DFT results

Crystal	Symmetry	System	measured	Theory	Remark	Result
SrBi	P63/mmc, no. 194	-	-	r²SCAN	-	calculated energy gap 0.00 eV
CsPt2Ag	R-3m, no. 166	-	-	r²SCAN	-	cell volume per atom 29.2 Å3/atom
BaPb2P2	P-3m1	-	-	DFT-LDA	-	lowest zone-center optical phonon frequency (negative if imaginary) 57.89 1/cm
NaAuSb	Pnma, no. 62	-	-	r²SCAN	-	magnetic moment per atom 0.00 μB per atom
YScIn	P3m1	4 + 4 superlattice	-	SevenNet-0 (machine-learned potential)	-	ΔE_f -0.39 eV per atom
RhNbO4	I41md, no. 109	-	-	r²SCAN	-	magnetic moment per atom 0.00 μB per atom
AlRhO3	P63/mmc, no. 194	temperature: 300, grain: 20	-	GGA-PBEsol	-	maximum directional κ_lat at room temperature from the phonon BTE with PBEsol force constants 131.31 W/mK; lattice thermal conductivity along the least conductive direction at room temperature (BTE, PBEsol) 39.53 W/mK; ratio of κ_ph in the most conductive direction to that in the least conductive (300 K, Boltzmann equation, PBEsol) 3.32; PBEsol-BTE mean phonon thermal conductivity at room temperature neglecting phonon-isotope scattering 100.86 W/mK; mean relative phonon linewidth at room temperature (BTE, PBEsol) 0.4 %; relative contribution of phonon coherences to the lattice thermal conductivity at room temperature (BTE, PBEsol) 0.0 %
PbSiN2	P3m1, no. 156	atomically thin sheet, 3 monolayers	-	PET-OMat-S+D3(BJ) (machine-learned potential)	-	energy of cleavage 0.46 J m⁻²
CsCNS	Pnma	+3.6% shear strain between [010] and [001]	-	GGA-PBEsol	-	static relative permittivity 6.0
AsN4S4F5	P21/m	-	-	r2SCAN+D4	-	magnetic moment per atom 0.00 μB per atom
AgScS2	R-3m, no. 166	-	-	HSE	-	calculated smallest valence-to-conduction band separation at the same k-point 2.89 eV
beta-tin elemental silicon	-	-	-	PBE+D3(BJ)	-	DOS within ~0.4 eV of E_F 0.385 states/eV per atom
As2Xe	P63/mmc, no. 194	-	-	r2SCAN+D4	-	minimum energy spacing between the highest and second-highest valence bands near the band edge 0.36 eV; m_h* along the lightest direction 0.40 m₀; maximum eigenvalue of the hole effective-mass tensor 3.62 m₀; splitting between the top two valence bands at the VBM 0.60 eV; mean conduction-band effective mass parallel to the layers 0.11 m₀
RuIrAgMo	P3m1, no. 156	-	-	PET-MAD-S 1.6 (machine-learned potential)	without LO-TO splitting	ω_max(Γ) 222 1/cm
4H-elemental silver	P63/mmc, no. 194	initial structure: P63/mmc	Ag (phase not stated): band gap = 0 eV (a metal, no gap)	PBE+D3(BJ)	-	calculated energy gap 0.00 eV
Bi(IO3)2Br	C2, no. 5	-	-	DD-RSH-CAM with spin-orbit coupling	-	calculated difference between the lowest direct and fundamental band gaps (E_dir − E_g) in DD-RSH-CAM 0.06 eV